First-principles data

| compound | symmetry | functional | cell volume (hexagonal axes, Z = 3) [Å³] |
|---|---|---|---|
| V$_{3}$Mo$_{2}$N$_{5}$ | R$\bar{3}$m, rhombohedral | PBEsol | 271.2 |